First-principles data

TiMo (Pm-3m) by PET-OMat-S (machine-learned potential) -> cell volume V (2 atoms) 31.56 Å³
Sn3SeTe2 (P-3m1, #164) by r2SCAN -> cell volume V (6 atoms) 182.4 Å³
InB3N4 (Amm2, #38) by MS1 -> cell volume V 158.2 Å³, number of formula units Z 2, volume per atom 9.889 Å³
Sc4Hf6Ni9 (P-1) by r2SCAN -> cell volume V (19 atoms) 311.8 Å³